Computed values

Sc6MgCo2 (Immm)
functional: r2SCAN
volume of the unit cell: 736.9 Å³
number of formula units Z: 4
volume per atom: 20.47 Å³

CsMgBr3 (P63/mmc)
functional: PBE+D3
unit cell volume: 336.7 Å³
number of atoms in the cell: 10

TiS2 (R-3m)
functional: r²SCAN+rVV10
volume of the unit cell (hexagonal axes, 18 atoms): 351.9 Å³

MgZnHf4N6I2 (I4/mmm)
functional: PW91
unit cell volume: 428.1 Å³
number of atoms in the cell: 28

CdZn4S5 (R3m)
functional: Stillinger-Weber (force field)
cell volume V (hexagonal axes, 30 atoms): 621.8 Å³
volume per atom: 20.73 Å³

LuTe (P63/mmc)
functional: PBE
cell volume: 111.6 Å³
number of atoms in the cell: 4

In5NP2Sb2 (R3m)
functional: PBEsol
unit cell volume (hexagonal axes): 798.6 Å³
number of formula units Z: 3

Mo3WSe8 (Pmm2)
functional: PBE+D3(BJ)
unit-cell volume: 236.6 Å³
number of formula units Z: 1